First-principles data

1. LiBe₂F₅ in #4: r2SCAN unit cell volume (Z = 2) 172.6 Å³, volume per atom 10.79 Å³
2. SnTi₃CGe₃ in #8: SevenNet-0 (machine-learned potential) (remark: doubtful: it relaxed to a cell whose proportions differ from the given one's by over 8%) unit cell volume (Z = 2) 264.9 Å³
3. MgLa2CoCd in P4/mmm: MACE-MPA-0 (machine-learned potential) unit cell volume 141.1 Å³, number of atoms in the cell 5
4. MoP2S2 in P3m1: HSE06+D3 unit cell volume (5 atoms) 88.25 Å³